Computed values

When Li2In2SiS6 [Cc, #9] is calculated with r2SCAN, the slope of the CB edge energy vs. temperature at T = 300 K in a fixed cell is -0.40 meV/K, the ZPR_c at fixed lattice constants is -90 meV and the fixed-lattice ΔE_CBM(300 K) is -170 meV.
We ran r2SCAN on CdI2-type HfSe2 and found that its temperature coefficient of the valence band edge at 300 K (fixed lattice) is 0.03 meV/K, its ZPR_v at fixed lattice constants is 26 meV and its VBM renormalization at 300 K without thermal expansion is 25 meV.
When SrAl4O7 [C2/c] is calculated with r2SCAN, the temperature coefficient of the valence band edge at 300 K (fixed lattice) is 0.68 meV/K, the ZPR_v at fixed lattice constants is 498 meV and the VBM renormalization at 300 K without thermal expansion is 617 meV.
We ran r2SCAN on BaSi6N8 [Imm2, #44] and found that its temperature coefficient of the valence band edge at 300 K (fixed lattice) is 0.29 meV/K, its ZPR_v at fixed lattice constants is 213 meV and its VBM renormalization at 300 K without thermal expansion is 263 meV.
When silver scandium selenide (AgScSe2) [P212121, #19] is calculated with r2SCAN, the temperature coefficient of the valence band edge at 300 K (fixed lattice) is 0.12 meV/K, the ZPR_v at fixed lattice constants is 30 meV and the VBM renormalization at 300 K without thermal expansion is 54 meV.
When zinc-blende ZnS [F-43m] is calculated with r2SCAN, the slope of the CB edge energy vs. temperature at T = 300 K in a fixed cell is -0.26 meV/K, the ZPR_c at fixed lattice constants is -49 meV and the fixed-lattice ΔE_CBM(300 K) is -104 meV.
When gallium nitride (GaN) is calculated with r2SCAN, the slope of the CB edge energy vs. temperature at T = 300 K in a fixed cell is -0.15 meV/K, the ZPR_c at fixed lattice constants is -84 meV and the fixed-lattice ΔE_CBM(300 K) is -110 meV.
When ordered W0.875Mo0.125Se2 [P-6m2, #187] is calculated with r2SCAN, the temperature coefficient of the valence band edge at 300 K (fixed lattice) is 0.01 meV/K, the ZPR_v at fixed lattice constants is 3 meV and the VBM renormalization at 300 K without thermal expansion is 5 meV.